Calculated properties

K2YGaCl6 in R3, rhombohedral was studied in r2SCAN+rVV10, where its cell volume V (hexagonal axes) equals 912.6 Å³ and its number of formula units Z equals 3. Within r2SCAN+rVV10, Ba3AsN in C2/m, monoclinic is found to have a cell volume V (Z = 4) of 603.0 Å³.